| compound | space group | theory | remark | result |
|---|---|---|---|---|
| KSrTiTaN4 | P4/nmm | r²SCAN | - | unit cell volume 253.6 Å³; number of formula units Z 2 |
| Hf-Fe-Ga compound Hf5Fe4Ga | P4/mmm | r²SCAN | doubtful | unit cell volume 161.1 Å³; number of atoms in the cell 10; volume per atom 16.11 Å³ |